(HfO2)0.824(Ta2O5)0.176 glass / r2SCAN+rVV10 (remark: a learned potential made the glass; this method failed its lab check; its conductivities tend to be low) / kAF (T = 300 K): 0.796 W/m-K / thermal diffusivity at 300 K: 0.326 mm²/s
Ca3Au7Ga4 [C2/m] / r²SCAN / minimum gold–gallium bond distance d_min: 2.55 Å / minimum calcium–gold bond distance d_min: 3.07 Å
BaSr2MgO [P4/mmm] / r²SCAN / mean density of states in a window of roughly ±0.4 eV centred on EF: 0.644 states/eV per atom / highest zone-center phonon frequency of the computed cell: 205.2 cm⁻¹
BaScMg [Imma] / vdW-DF2 / cell volume per atom: 35.6 Å³/atom
(100) ZnGeAsP surface [I212121] / r²SCAN / E_surf: 0.87 J/m2
CaV2O4 [P1] / HSE / computed band gap: 2.16 eV [experiment: CaV2O4 (Pnma): optical gap = 0.07 eV (onset of optical conductivity, optical conductivity from reflectivity)]
In3AsSe3 [Cm] / r²SCAN / ε∞ (r2SCAN): 7.97
RbAgMnCl4 [P21/m] / r2SCAN+U+rVV10 / manganese electric field gradient (Vzz): 2.86 ×10²¹ V/m² / (Vxx − Vyy)/Vzz at the Mn site: 0.91 / abs(CQ) for Mn: 22.8 MHz / highest Mn NQR frequency: 6.13 MHz
(101) α-TiAu surface, Ti-terminated, with Au beneath / r²SCAN / mean tensile surface stress (τ11 + τ22)/2: 2.0 N/m
Cd4Hg3S6Se [R3m], 2 GPa / PET-MAD-S 1.6+D3(BJ) (machine-learned potential) (remark: without LO-TO splitting) / ω_max(Γ): 310 cm⁻¹
Ba7BiSe5 [Cmcm] / r2SCAN+rVV10 / bismuth electric field gradient (Vzz): -31.2 ×10²¹ V/m² / (Vxx − Vyy)/Vzz at the Bi site: 0.51 / abs(CQ) for Bi: 318 MHz / highest Bi NQR frequency: 51.9 MHz
Pnma NiSi(111) on R-3m LaCuO2(01-12) / r2SCAN+rVV10 (remark: this method failed a lab check: work of separation) / work of separation (WoS): 1.54 J/m2